According to DFT (r2SCAN), Li5NbO5 (C2/m) has a total spin moment of 0.00 μB/formula unit. According to DFT (PBE), NdBi2O4I (P4/mmm) (remark: 4f moments left out) has a total spin moment of 0.00 μB/formula unit. According to r²SCAN+rVV10, Ca3PuBr8 (R-3m) has a total spin moment of 6.0 μB/formula unit. According to rev-vdW-DF2, Te2Br (I4/mmm) has a total spin moment of 0.00 μB/formula unit. At the DFT (r2SCAN) level, Hf5Si3N (P63/mcm) shows a total spin moment of 0.00 μB/formula unit. According to r²SCAN+rVV10, TlF3·H2O (Cm) has a total spin moment of 0.00 μB/formula unit. At the DFT (PBE) level, LaFeO3 (R-3c) (remark: other calculations of this phase find no net moment) shows a total spin moment of 3.11 μB/formula unit. At the r²SCAN+U level, Li2CuO2 (Immm) shows a total spin moment of 0.00 μB/formula unit. At the r²SCAN+rVV10 level, Pt21As8 (Fm-3m) shows a total spin moment of 0.00 μB/formula unit. At the rVV10 level, VB2F8 (C2/m) shows a total spin moment of 3.00 μB/formula unit. According to DFT (r2SCAN), Hf2TiN4 (Pbam) has a total spin moment of 0.00 μB/formula unit. According to r²SCAN+U, FeAlCr2O6 (R3) has a total spin moment of 0.00 μB/formula unit.